Computed values

r2SCAN+rVV10 run on LaGaO3 (100)/SrHfO3 (001) stack finished: separation work = 3.18 J/m², smallest cross-interface atomic separation = 1.94 angstrom, interface dipole barrier = 0.12 eV
r2SCAN+rVV10 run on ZnAl2Te4 (space group I-4) finished: ratio of bulk to shear moduli (K/G) = 1.65, longitudinal speed of sound = 3.70 km s⁻¹, sound velocity v_T (shear mode) = 2.15 km s⁻¹, average speed of sound = 2.38 km s⁻¹, θ_D = 227 K, glass limit of κ_lat = 0.46 W/mK
r2SCAN, of the electrons alone, at long wavelengths run on zirconium tin oxide ZrSn2O6 (space group P42/mnm) finished: birefringence = 0.118, refr. index = 2.062
r2SCAN run on intermetallic Ca3AgIn2 (space group Cmmm) (remark: metallic, and in good metals electrons carry most of the heat) finished: ratio of bulk to shear moduli (K/G) = 2.64, longitudinal speed of sound = 3.54 km s⁻¹, sound velocity v_T (shear mode) = 1.78 km s⁻¹, average speed of sound = 1.99 km s⁻¹, θ_D = 197 K, glass limit of κ_lat = 0.44 W/mK
r2SCAN run on intermetallic Ag3Au4Zn2 (space group C2/m) finished: silver 4d occupation number per atom = 9.9, Ag 4d-band center vs. E_F (occupied states) = -4.88 eV, gold 5d occupation number per atom = 9.8, Au 5d-band center vs. E_F (occupied states) = -4.68 eV, zinc 3d occupation number per atom = 10, Zn 3d-band center vs. E_F (occupied states) = -7.75 eV
r2SCAN run on Y3Ni2IrIn3 (space group P-62m) finished: intensity reflection coefficient at 450 nm = 51 %, intensity reflection coefficient at 550 nm = 50 %, intensity reflection coefficient at 633 nm = 49 %, intensity reflection coefficient at 650 nm = 49 %
r2SCAN+rVV10 run on C18H20Cu2I2N2O4S2 (space group P-1) finished: magnitude of C_Q(Cu) = 20.1 MHz, highest pure quadrupole resonance frequency of copper = 10.3 MHz, electric field gradient V_zz at S = -21.8 ×10²¹ V/m², η of the EFG at S = 0.66, magnitude of C_Q(S) = 36.7 MHz, highest pure quadrupole resonance frequency of sulfur = 19.6 MHz
r2SCAN+rVV10 run on cesium titanium antimonide Cs2TiSb2 (space group Ibam) finished: E_f = -0.61 eV atom⁻¹
LDA run on ordered Cd0.75Zn0.25Se (space group I-42m) finished: theoretical band gap = 0.57 eV
r2SCAN run on Mo2C/β-Ga2O3 (001) finished: interface energy = 1.90 J/m²
r2SCAN run on intermetallic Sc4MgRu2Ga (space group R-3m) finished: density of states at the Fermi level = 0.46 per eV per atom
r2SCAN+U run on nickel oxide Ni5O6 (space group C2/m) finished: rms atomic displacement of nickel per Cartesian direction at 298 K = 0.061 angstrom, rms atomic displacement of oxygen per Cartesian direction at 298 K = 0.070 angstrom
r2SCAN run on intermetallic SrCaNi2In4 (space group Amm2) finished: incompressibility = 57 GPa
r2SCAN with spin–orbit coupling run on BaCdSb2 (space group I4/mmm) (remark: The undoped crystal's own electrons and holes change the coefficient by 10 μV/K or more up to 10²⁰ per cm³ at 300 K, up to 10²¹ at 600 K and up to 10²¹ at 900 K, and the second set's often at heavier doping and lower temperature too. Those values, of which some even have their sign reversed, hang on the overlap, and on giving electrons and holes the same relaxation time. r2SCAN can close a real gap) finished: Seebeck coefficient at zero doping and 300 K with 1/τ(E) ∝ DOS(E) = -58 μV K⁻¹, Seebeck coefficient at zero doping and 600 K with 1/τ(E) ∝ DOS(E) = -87 μV K⁻¹, Seebeck coefficient at zero doping and 900 K with 1/τ(E) ∝ DOS(E) = -97 μV K⁻¹
r2SCAN run on Ag5SiO4 (space group Pnnm), (100) surface plane, 2 Ag termination above Ag2O finished: half the trace of the surface stress tensor (tensile positive) = -0.4 N/m
r2SCAN+rVV10 run on CsHgF3 (100)/GaSe (0001) [P63/mmc] stack finished: separation work = 0.450 J/m², smallest cross-interface atomic separation = 2.83 angstrom, interface dipole barrier = 0.762 eV